r²SCAN+rVV10 run on Cs2AgVS4 (space group Fddd) finished: volume of the unit cell = 1940 Å³, number of atoms in the cell = 64
SevenNet-l3i5 (machine-learned potential) run on MgZrRuIn (space group No. 216) finished: unit cell volume = 305.0 Å³, number of atoms in the cell = 16, volume per atom = 19.06 Å³
DFT-r2SCAN run on Hf₂CuGe₂ (space group No. 12) finished: volume of the conventional unit cell = 334.0 Å³, number of atoms in the cell = 20
DFT-r2SCAN run on Ta₇Re₃Au (space group No. 107) finished: conventional cell volume = 374.9 Å³, number of formula units Z = 2
DFT-PBEsol run on RuNi3Al4 (space group P4/mmm) finished: cell volume (Z = 1) = 97.18 Å³
DFT-r2SCAN run on V₂RhSb₃ (space group No. 167) finished: unit cell volume (hexagonal axes, Z = 6) = 739.4 Å³, volume per atom = 20.54 Å³
DFT-r2SCAN run on GaAl₃As₃Sb (space group No. 156) finished: unit cell volume (8 atoms) = 195.5 Å³, volume per atom = 24.43 Å³
DFT-r2SCAN run on TiW4 (space group R-3m) finished: unit-cell volume (hexagonal axes, Z = 3) = 237.3 Å³
PET-MAD-S 1.6 (machine-learned potential) run on Ti2NbMo3 (space group C2/m) finished: unit cell volume (12 atoms) = 197.1 Å³
DFT-r2SCAN run on Ti₃O₄ (space group No. 139) finished: conventional cell volume (14 atoms) = 138.7 Å³
SG4 run on W₂VSi₂Ge (space group No. 65) finished: cell volume V (Z = 2) = 169.7 Å³
r²SCANh run on Mg₁₆Ti₇SnO₃₂ (space group No. 5) finished: cell volume V = 1203 Å³, number of formula units Z = 2, volume per atom = 10.74 Å³
PET-OMat-S (machine-learned potential) run on W3Si2 (space group P4/mbm) finished: conventional cell volume = 145.6 Å³, number of atoms in the cell = 10
DFT-r2SCAN run on Pu₆ZrO₁₂ (space group No. 148) finished: conventional cell volume (hexagonal axes, Z = 3) = 838.5 Å³
MACE-MPA-0+D3(BJ) (machine-learned potential) run on YP5 (space group P21/m) finished: cell volume V (12 atoms) = 236.3 Å³
DFT-r2SCAN run on LaTaO₃(TeO₃) (space group No. 33) finished: unit cell volume = 508.3 Å³, number of formula units Z = 4, volume per atom = 14.12 Å³